According to DFT (PBEsol), AlRuGa [Pmmm] has an isotropic Poisson ratio (VRH) of 0.278, a polycrystalline longitudinal sound velocity of 6.072 km/s, a polycrystalline transverse sound velocity of 3.366 km/s and a θD from the mean sound velocity of 438.4 K.

According to r2SCAN meta-GGA, ordered LaIn0.5Ga2Al1.5 [P-4m2] has an EFG tensor eigenvalue Vzz for La of 2.60 ×10²¹ V/m², an EFG asymmetry parameter η at the La site of 0.22, a La quadrupolar coupling constant CQ (absolute value) of 12.9 MHz, a highest La NQR frequency of 2.76 MHz, an EFG tensor eigenvalue Vzz for In of -7.34 ×10²¹ V/m² and an EFG asymmetry parameter η at the In site of 0.00.